crystal & system & method & remark & shift of the electron barrier (doped less clean) [eV] \\
\hline
O as an interstitial at the interface of C54-TiSi2(010) on Si(001) & 1.35×10¹⁴ per cm² & r2SCAN & an idealized interface; this method failed its lab check & -0.01 \\
Si→C substitution at the CoSi2/Si(111) interface (type B) & 0.65×10¹⁴ per cm² & r2SCAN & another sort of site lies lower; a nearly equal site gives another shift; an idealized interface; this method failed its lab check & -0.01 \\
CoSi2(110)/Si(110) interface with Sb substituted for Si & 1.59×10¹⁴ per cm² & r2SCAN & an idealized interface; this method failed its lab check & -0.12 \\
Ni substituting for Ti at the C54-TiSi2(311)/Si(111) interface & 1.3×10¹⁴ per cm² & r2SCAN & another sort of site lies lower; an idealized interface; this method failed its lab check & 0.03 \\